DFT results

DFT (r2SCAN) run on RuUB4 [#65] finished: maximum integrated spin magnetization within an atomic sphere = 1.53 μ_B
DFT (r2SCAN) run on Mo2ZnO6 [#1] finished: volume = 12.0 Å^3/atom
r2SCAN+rVV10 run on C11H14N3O5P [#2] finished: hull distance = 332 meV atom⁻¹, E_coh = 4.73 eV atom⁻¹, ρ = 1.55 g/cm^3
DFT (r2SCAN) run on Sr4Zr3O10 [Fmm2] finished: magnetic moment per atom = 0.00 Bohr magnetons per atom
r2SCAN with HSE06 band edges run on YBi(PO4)2 [I-4m2], interstitial Bi (remark: further charges may be stable) finished: 0–0 transition energy for hole capture starting from charge state +1 = 3.19 eV, E_rel (h⁺ capture at q = +1) = 1.01 eV, mean energy of the phonons coupled to hole capture by a centre of charge +1 = 55 meV, HR factor S, lower limit (h⁺ capture, charge state +1) = 18.1, emission peak energy for radiative hole capture in charge state +1 = 2.18 eV
DFT (r2SCAN) run on Ir2Pt [Immm] finished: Ir 5d PDOS per atom integrated over occupied states = 7.8, occupied Ir 5d band center relative to the Fermi level = -3.78 eV, Pt 5d PDOS per atom integrated over occupied states = 8.8, occupied Pt 5d band center relative to the Fermi level = -4.30 eV
r2SCAN+rVV10 run on Ta2CTe2 [R-3m] finished: Te 5p PDOS per atom integrated over occupied states = 4.2, occupied Te 5p band center relative to the Fermi level = -3.48 eV
r2SCAN+rVV10 run on Be(NH3)4Cl2 [Pna21] finished: distance between the nearest nitrogen and hydrogen atoms = 1.02 angstrom, distance between the nearest beryllium and nitrogen atoms = 1.71 angstrom, distance between the nearest hydrogen and chlorine atoms = 2.25 angstrom
r2SCAN+rVV10 run on Fm-3m Co(110) on Fm-3m PbSe(110) finished: shortest nearest-neighbor distance across the interface = 2.42 angstrom
hybrid DFT (HSE06) run on ZnGaO(BO3) [Pnma] finished: computed bandgap energy = 4.64 eV
DFT (r2SCAN) run on ZnCo4Sc5 [#123] finished: D(EF) = 0.42 per eV per atom
DFT (r2SCAN) run on SnGaAsO6 [#163], at a temperature of 300 K finished: frequency below which phonons contribute 50% of κL in 100 nm grains = 119 cm-1, frequency below which phonons contribute 90% of κL in 100 nm grains = 266 cm-1
DFT-PBEsol run on TaCrSrBaO6 [#216], P = 8 GPa (remark: not the ground state) finished: lowest optical-branch frequency at the BZ center (negative for an imaginary mode) = 65.46 cm-1
r2SCAN+rVV10 run on C20H30Cl2O2P2Pt [#2] finished: splitting of the top two valence bands = 0.13 eV
PBEsol+DMFT at 600 K with a fixed double counting run on NiCo3 [#194] finished: percentage of magnetic-ion-derived states at the poorer edge of the DMFT gap Eg, reported as 0 if Eg is zero or set by a wide band = 0.00 %, DMFT lasting moment m averaged over the Co sites = 0.87 μ_B
hybrid DFT (HSE06) run on Fe3SnGe2 [#191] finished: heat of formation = 0.03 eV atom⁻¹